crystal, space group, method, frequency of the lowest Γ-point optical mode (negative values denote imaginary frequencies) [cm-1]
W₅VN₆, "P-6m2, hexagonal", MACE-MPA-0 (machine-learned potential), 57.85